Ag2I3O11V in Pbca was studied in PBE+D3, where its unit cell volume equals 1945 Å³ and its number of formula units Z equals 8. MgO6ReSr2 in Fm-3m was studied in LDA (remark: doubtful), where its unit cell volume equals 473.8 Å³ and its number of formula units Z equals 4. PbI2 (lead iodide) in P6_3mc was studied in PBE+D3(BJ), where its volume of the unit cell (12 atoms) equals 502.8 Å³. GeMo2 in P-31m was studied in PBEsol (remark: doubtful: it relaxed to a cell whose proportions differ from the given one's by over 8%), where its unit-cell volume equals 162.6 Å³ and its number of formula units Z equals 3. FeMn2O3 in P2 was studied in r2SCAN+U, where its cell volume (12 atoms) equals 128.9 Å³. Within r2SCAN, O8Sr2Ti3 in C2/m is found to have a volume of the conventional unit cell of 347.9 Å³ and a number of atoms in the cell of 26. Within SevenNet-0 (machine-learned potential), InAl3N3P in Pm is found to have a unit-cell volume (Z = 1) of 111.8 Å³ and a volume per atom of 13.98 Å³. Within HSE06, GeLi2RaSe2Te2 in Fmm2 is found to have a unit cell volume of 957.2 Å³ and a number of atoms in the cell of 32. Mo5N7W2 in P-6m2 was studied in PET-MAD-S 1.6 (machine-learned potential), where its unit-cell volume equals 141.5 Å³ and its number of atoms in the cell equals 14. Mn5SbFe2O12 in Cm was studied in PBE+U, where its unit-cell volume equals 436.8 Å³ and its number of formula units Z equals 2. Within MACE-MPA-0 (machine-learned potential), Ca3Nb2O8 in C2/m is found to have a unit cell volume of 404.0 Å³, a number of formula units Z of 2 and a volume per atom of 15.54 Å³. CsInTe2 in I-4m2 was studied in r2SCAN, where its unit cell volume (8 atoms) equals 326.4 Å³ and its volume per atom equals 40.80 Å³. Li2O6TeZr in R3 was studied in LDA, where its volume of the conventional unit cell (hexagonal axes) equals 310.4 Å³, its number of formula units Z equals 3 and its volume per atom equals 10.35 Å³. Within rVV10, BCl3 in P63/m is found to have a volume of the conventional unit cell of 197.0 Å³, a number of atoms in the cell of 8 and a volume per atom of 24.62 Å³. Within WC, B2 FeCo in Pm-3m is found to have a unit cell volume of 22.30 Å³ and a number of atoms in the cell of 2. NiV in Cmmm was studied in PBEsol, where its unit cell volume equals 92.67 Å³ and its number of formula units Z equals 4. FrCuO2 in Cmcm was studied in r2SCAN, where its cell volume V equals 367.4 Å³ and its number of formula units Z equals 4. monoclinic thorium dicarbide was studied in MS2, where its volume of the conventional unit cell equals 183.7 Å³, its number of atoms in the cell equals 12 and its volume per atom equals 15.31 Å³. Al2Pt5Y in I4/mmm was studied in HSE06, where its volume of the conventional unit cell (Z = 2) equals 251.3 Å³. Within r2SCAN, AsCoPd in F-43m (remark: doubtful: a missing or small moment may come from starting with too little spin, or none) is found to have a cell volume V (12 atoms) of 177.0 Å³. Within r2SCAN, As4SeY5 in I4/m is found to have a unit cell volume of 490.4 Å³ and a number of atoms in the cell of 20. CaTiO3 (calcium titanate) in R-3 was studied in r2SCAN+rVV10, where its cell volume (hexagonal axes, 30 atoms) equals 359.8 Å³. MgAlInSnO6 in R3 was studied in LDA, where its unit cell volume (hexagonal axes) equals 318.6 Å³ and its number of atoms in the cell equals 30. Y3TiO6 in R-3 was studied in r2SCAN+U, where its unit-cell volume (hexagonal axes, Z = 6) equals 829.8 Å³ and its volume per atom equals 13.83 Å³.